Computed values

- Sr5ZnGa2 (space group I4/mcm, #140): r²SCAN Ga–Ga nearest-neighbor distance 2.47 Å, nearest-neighbour bond length d(Sr–Ga) 3.38 Å, nearest-neighbour bond length d(Sr–Zn) 3.54 Å